Simulation summary

r2SCAN run on SnSiO₃ in P2/c finished: elastic constant (C44) = 37.3 GPa, elastic constant (C55) = 37.2 GPa, elastic constant (C66) = 25.6 GPa, elastic constant (C15) = 4.1 GPa, elastic constant (C25) = 1.1 GPa, elastic constant (C35) = 5.0 GPa
r2SCAN run on FeTi₂Si₂ in C2/m finished: elastic constant (C11) = 274 GPa, elastic constant (C12) = 122 GPa, elastic constant (C13) = 43.4 GPa, elastic constant (C22) = 252 GPa, elastic constant (C23) = 93.8 GPa, elastic constant (C33) = 302 GPa
r2SCAN run on DyAl3C3 in P63/mmc finished: elastic constant (C11) = 368 GPa, elastic constant (C12) = 84.1 GPa, elastic constant (C13) = 70.3 GPa, elastic constant (C33) = 340 GPa, elastic constant (C44) = 158 GPa
r2SCAN run on Pt₂AgS₄ in P2/m finished: elastic constant (C46) = -7.3 GPa
r2SCAN run on fluorite-type cobalt disilicide finished: elastic constant (C11) = 270 GPa, elastic constant (C12) = 163 GPa, elastic constant (C44) = 104 GPa; vs expt.: C11 225 GPa (single crystal, 298 K, ultrasonic), C12 138 GPa (single crystal, 298 K, ultrasonic), C44 84 GPa (single crystal, 298 K, ultrasonic)
r2SCAN run on Ba3In2Sn4 in C2/m finished: elastic constant (C44) = 18.5 GPa, elastic constant (C55) = 17.1 GPa, elastic constant (C66) = 34.1 GPa, elastic constant (C15) = 0.8 GPa, elastic constant (C25) = -3.5 GPa, elastic constant (C35) = -6.2 GPa
r2SCAN run on BaHf(PO4)2 in C2/m finished: elastic constant (C46) = -12.9 GPa
r2SCAN+rVV10 run on Sn₂In₂S₃ in C2/c finished: elastic constant (C11) = 39.2 GPa, elastic constant (C12) = 16.1 GPa, elastic constant (C13) = 22.8 GPa, elastic constant (C22) = 38.4 GPa, elastic constant (C23) = 23.6 GPa, elastic constant (C33) = 68.8 GPa
r2SCAN+rVV10 run on C₁₂H₈N₂O₆U in Cc finished: elastic constant (C44) = 6.9 GPa, elastic constant (C55) = 11.4 GPa, elastic constant (C66) = 4.9 GPa, elastic constant (C15) = -6.5 GPa, elastic constant (C25) = 1.6 GPa, elastic constant (C35) = -9.8 GPa
r2SCAN+rVV10 run on Hg₃Bi₂S₂Cl₈ in C2/m finished: elastic constant (C44) = 11.9 GPa, elastic constant (C55) = 14.2 GPa, elastic constant (C66) = 10.3 GPa, elastic constant (C15) = 2.9 GPa, elastic constant (C25) = 2.0 GPa, elastic constant (C35) = -3.7 GPa
r2SCAN run on Ga₂AuPtSr in P4/nmm finished: elastic constant (C11) = 129 GPa, elastic constant (C12) = 56.4 GPa, elastic constant (C13) = 88.3 GPa, elastic constant (C33) = 121 GPa, elastic constant (C44) = 29.5 GPa, elastic constant (C66) = 10.4 GPa
r2SCAN run on RbO₃ (rubidium ozonide) in P2₁ finished: elastic constant (C44) = 9.7 GPa, elastic constant (C55) = 10.3 GPa, elastic constant (C66) = 8.8 GPa, elastic constant (C15) = -7.8 GPa, elastic constant (C25) = -2.9 GPa, elastic constant (C35) = -3.0 GPa
r2SCAN run on Ga₄ZnIr₃Y₂ in P4̄m2 finished: elastic constant (C11) = 148 GPa, elastic constant (C12) = 121 GPa, elastic constant (C13) = 128 GPa, elastic constant (C33) = 196 GPa, elastic constant (C44) = 45.2 GPa, elastic constant (C66) = 37.4 GPa
r2SCAN run on Pt₆WV in P6̄m2 finished: elastic constant (C11) = 449 GPa, elastic constant (C12) = 193 GPa, elastic constant (C13) = 191 GPa, elastic constant (C33) = 441 GPa, elastic constant (C44) = 74.8 GPa
r2SCAN run on ZnAuAgZr in F4̄3m finished: elastic constant (C11) = 146 GPa, elastic constant (C12) = 124 GPa, elastic constant (C44) = 57.7 GPa
r2SCAN+U run on Mn₂CuCaBa₂F₁₄ in C2/c finished: elastic constant (C44) = 29.0 GPa, elastic constant (C55) = 23.6 GPa, elastic constant (C66) = 34.2 GPa, elastic constant (C15) = 0.9 GPa, elastic constant (C25) = -1.7 GPa, elastic constant (C35) = 3.5 GPa
r2SCAN run on Ho2AlSi2 in Immm finished: elastic constant (C11) = 184 GPa, elastic constant (C12) = 58.2 GPa, elastic constant (C13) = 58.7 GPa, elastic constant (C22) = 141 GPa, elastic constant (C23) = 62.7 GPa, elastic constant (C33) = 193 GPa
r2SCAN run on Mn₃C (trimanganese carbide) in Cmcm finished: elastic constant (C44) = 52.4 GPa, elastic constant (C55) = 129 GPa, elastic constant (C66) = 103 GPa
r2SCAN run on TaSe₄ in P4/mcc finished: elastic constant (C11) = 123 GPa, elastic constant (C12) = 29.0 GPa, elastic constant (C13) = 12.3 GPa, elastic constant (C33) = 144 GPa, elastic constant (C44) = 29.2 GPa, elastic constant (C66) = 33.3 GPa
r2SCAN run on YRhAl11 in C2/m finished: elastic constant (C11) = 173 GPa, elastic constant (C12) = 64.1 GPa, elastic constant (C13) = 71.7 GPa, elastic constant (C22) = 184 GPa, elastic constant (C23) = 79.1 GPa, elastic constant (C33) = 121 GPa
r2SCAN+rVV10 run on NiSnBi in R-3m finished: elastic constant (C11) = 116 GPa, elastic constant (C12) = 47.2 GPa, elastic constant (C13) = 39.9 GPa, elastic constant (C33) = 59.5 GPa, elastic constant (C44) = 10.0 GPa, elastic constant (C14) = 5.7 GPa
r2SCAN+rVV10 run on chalcopyrite CdSnAs2 in I-42d finished: elastic constant (C11) = 79.6 GPa, elastic constant (C12) = 46.8 GPa, elastic constant (C13) = 47.4 GPa, elastic constant (C33) = 77.3 GPa, elastic constant (C44) = 35.2 GPa, elastic constant (C66) = 34.0 GPa
r2SCAN run on SrLiN in P4₂/mmc finished: elastic constant (C11) = 117 GPa, elastic constant (C12) = 23.5 GPa, elastic constant (C13) = 32.5 GPa, elastic constant (C33) = 114 GPa, elastic constant (C44) = 25.1 GPa, elastic constant (C66) = 18.9 GPa
r2SCAN+rVV10 run on AgCuCdGeSe4 in I-4 finished: elastic constant (C16) = -0.9 GPa
r2SCAN run on YbAu in Pnma finished: elastic constant (C11) = 80.4 GPa, elastic constant (C12) = 60.7 GPa, elastic constant (C13) = 45.2 GPa, elastic constant (C22) = 104 GPa, elastic constant (C23) = 59.8 GPa, elastic constant (C33) = 104 GPa
r2SCAN run on Mn₁₂N₅ in P3̄1m finished: elastic constant (C11) = 199 GPa, elastic constant (C12) = 46.4 GPa, elastic constant (C13) = 45.6 GPa, elastic constant (C33) = 191 GPa, elastic constant (C44) = 84.0 GPa, elastic constant (C15) = -1.6 GPa
r2SCAN run on Zn₈Pd₃Sr₃ in Immm finished: elastic constant (C11) = 104 GPa, elastic constant (C12) = 32.9 GPa, elastic constant (C13) = 57.4 GPa, elastic constant (C23) = 32.2 GPa, elastic constant (C33) = 106 GPa
r2SCAN run on CuRh₃La₂P₄ in P4̄m2 finished: elastic constant (C11) = 231 GPa, elastic constant (C12) = 95.6 GPa, elastic constant (C13) = 109 GPa, elastic constant (C33) = 227 GPa, elastic constant (C44) = 77.0 GPa, elastic constant (C66) = 45.5 GPa
r2SCAN+U and HSE06 run on Ni₂BiYO₆ in R3 finished: elastic constant (C15) = -5.6 GPa
r2SCAN run on Ta3Se4 in C2/m finished: elastic constant (C11) = 169 GPa, elastic constant (C12) = 53.0 GPa, elastic constant (C13) = 63.0 GPa, elastic constant (C22) = 165 GPa, elastic constant (C23) = 67.6 GPa, elastic constant (C33) = 209 GPa
r2SCAN run on Ti₅ZrN₆ in C2/m finished: elastic constant (C11) = 523 GPa, elastic constant (C12) = 155 GPa, elastic constant (C13) = 181 GPa, elastic constant (C22) = 515 GPa, elastic constant (C23) = 174 GPa, elastic constant (C33) = 502 GPa
r2SCAN+rVV10 run on NbS3-HP in P21/m finished: elastic constant (C44) = 36.3 GPa, elastic constant (C55) = 26.1 GPa, elastic constant (C66) = 22.3 GPa, elastic constant (C15) = 4.3 GPa, elastic constant (C25) = 6.3 GPa, elastic constant (C35) = 12.8 GPa